Simulation summary

Q: What does r2SCAN meta-GGA give for B6C3CaGd2 in R-3m?
A: The D_calc is 5.40 g/cc, the energy relative to the most stable decomposition products is 82 meV/atom, the cohesive energy (E_coh) is 6.29 eV/atom and the DOS at E_F is 0.33 per eV per atom.